When Au(SeH)Se [C2/m] is calculated with r2SCAN+rVV10, the nearest-neighbour bond length d(H–Se) is 1.52 Å and the nearest-neighbour bond length d(Au–Se) is 2.47 Å.
When RbCuPuS<sub>3</sub> [Cmcm] is calculated with r2SCAN+rVV10, the V/N is 24.3 A^3/atom.
When Rh<sub>6</sub>PdPt [Cmmm] is calculated with DFT-LDA, the density of states N(E) averaged over approximately E<sub>F</sub> ± 0.2 eV is 1.525 states/eV per atom.
When AgRu<sub>2</sub>(P<sub>2</sub>O<sub>7</sub>)<sub>2</sub> [P-1] is calculated with r²SCAN, the n(O 2p) per atom summed over filled states is 4.8 and the DOS-weighted average of E − E<sub>F</sub> over occupied O 2p states is -5.25 eV.
We ran rVV10+U on Hg<sub>4</sub>Se<sub>2</sub>STe [Pm] and found that its V/N is 31.8 A^3/atom.
We ran r2SCAN+rVV10 with HSE06 band edges on a film of Pt(110) on Mg<sub>2</sub>Si(111) (remark: this method failed a lab check: a barrier's change between two metals on one substrate) and found that its electron Schottky barrier is 0.23 eV and its hole Schottky barrier is 0.31 eV.
We ran r²SCAN on Ba<sub>2</sub>Rh<sub>2</sub>In<sub>3</sub> [C2/m] and found that its maximum ρλ over the transport axes is 41.5 ×10⁻¹⁶ Ω m².
When Ag<sub>2</sub>TcBr<sub>6</sub> [R-3] is calculated with r2SCAN+rVV10, the splitting between the top valence band and the next same-spin band is 0.00 eV.
We ran HSE06 + SOC on holes in SrGeF6 [R-3] (remark: The holes are so heavy that they may hop rather than move in bands, which the calculation assumes) and found that its maximum power factor per unit relaxation time (PF/τ) at 300 K is 10 ×10¹⁰ W/(m K² s), its maximum power factor per unit relaxation time (PF/τ) at 600 K is 8.9 ×10¹⁰ W/(m K² s) and its maximum power factor per unit relaxation time (PF/τ) at 900 K is 7.7 ×10¹⁰ W/(m K² s).
When LaS2 [C2/m] is calculated with GGA-PBEsol, the calculated electronic band gap is 1.79 eV.
We ran r2SCAN+rVV10 on the (11-20) face of Eu<sub>4</sub>OBr<sub>6</sub> [P6<sub>3</sub>mc] (outermost layer Br (out of EuBr<sub>2</sub>), subsurface EuBr (out of EuBr<sub>2</sub>) and Eu<sub>2</sub>OBr<sub>2</sub>) and found that its calculated E<sub>gap</sub> at the surface is 1.23 eV.
We ran r2SCAN+rVV10 on NiSi(001) grown on ferroelectric orthorhombic HfO<sub>2</sub>(100) and found that its minimum interfacial distance is 1.72 Å and its interfacial dipole is 0.30 eV.
We ran r2SCAN and r2SCAN+rVV10 on InVTe<sub>2</sub>O<sub>8</sub> [P2<sub>1</sub>/c] and found that its ε<sub>∞</sub> is 4.47, its ε<sub>ion</sub> is 12.7, its refractive index (RI) is 2.11, its birefringence Δn is 0.193, its below-bandgap Fresnel reflectance is 0.128 and its clamped-ion polarisability is 21.3 Å³ per formula unit.
When Rb<sub>3</sub>Ag<sub>2</sub>CdCl<sub>9</sub> [P-3m1] is calculated with r2SCAN+rVV10, the ħω_p (intraband, unscreened) is 1.70 eV, the minimum unscreened ħω_p over polarizations is 1.45 eV, the lowest plasmon frequency is 1.89 eV, the width of the transparent region above the plasmon frequency is 3.14 eV, the absorptance averaged over the solar spectrum in the opaque limit is 67 % and the light transmittance τ<sub>v</sub> of a 10 nm layer is 93 %.
When LiNaAg2I4 [I-42m] is calculated with PET-MAD-S 1.6 (machine-learned potential), the elastic-constant Debye temperature T<sub>D</sub> is 92.86 K.
We ran HSE06 with spin-orbit coupling where it matters, at 300 K on ZnIn<sub>2</sub>SnP<sub>4</sub> [I-42m] and found that its HSE06 hole DOS mass is 0.70 mₑ.
We ran r2SCAN+rVV10 on InGeS<sub>3</sub> [P-31m] (T = 600 K) and found that its lattice contribution to the thermal conductivity parallel to a is 3.4 W m⁻¹ K⁻¹, its lattice thermal conductivity along the b axis is 3.4 W m⁻¹ K⁻¹ and its phonon thermal conductivity parallel to c is 0.92 W m⁻¹ K⁻¹.
When the (11-1) face of ThZrO<sub>4</sub> [P2/c] is calculated with the study of adsorption in HSE06+D4 (starting from r2SCAN's structures), the HSE06-D4 E<sub>ad</sub> of F is 1.19 eV.
When positive charge carriers (holes) in wurtzite-stannite Ag<sub>2</sub>HgSnS<sub>4</sub> is calculated with r2SCAN + SOC (remark: The undoped crystal's own electrons and holes change the coefficient by 10 μV/K or more up to 10¹⁹ per cm³ at 600 K and up to 10¹⁹ at 900 K, and the second set's often at heavier doping and lower temperature too. Those values, of which some even have their sign reversed, hang on the gap, and on giving electrons and holes the same relaxation time. r2SCAN usually makes a gap too narrow. HSE06 gives these bands a gap of 1.04 eV), the maximum S²σ/τ at 300 K for abs(S) ≥ 100 μV/K is 4.5 ×10¹⁰ W/(m K² s).
We ran WC on Zr2VIn3 [R-3m] and found that its calculated electronic band gap is 0.00 eV.
When holes in LiHSO4 [P21/c] is calculated with r2SCAN + SOC (remark: The holes are so heavy that they may hop rather than move in bands, which the calculation assumes), the Seebeck coefficient at 900 K and a carrier concentration of 1e+18 cm⁻³ is 894 μV K⁻¹, the Seebeck coefficient at 900 K and a carrier concentration of 1e+19 cm⁻³ is 696 μV K⁻¹, the Seebeck coefficient at 900 K and a carrier concentration of 1e+20 cm⁻³ is 498 μV K⁻¹ and the Seebeck coefficient at 900 K and a carrier concentration of 1e+21 cm⁻³ is 299 μV K⁻¹.
When InBF<sub>4</sub> [Pmn2<sub>1</sub>] is calculated with r²SCAN, the energy above hull (E<sub>hull</sub>) is 16 meV per atom, the E<sub>coh</sub> is 4.73 eV atom⁻¹ and the theoretical density is 3.30 g/cm3.
We ran r2SCAN+rVV10 on HgAsS<sub>2</sub>Br [P2<sub>1</sub>/m] and found that its m<sub>e</sub>* is 0.18 mₑ.
We ran r2SCAN+rVV10 on CeSbTe [P4/nmm] and found that its NN Sb–Sb separation is 3.09 Å and its nearest-neighbour bond length d(Ce–Te) is 3.21 Å.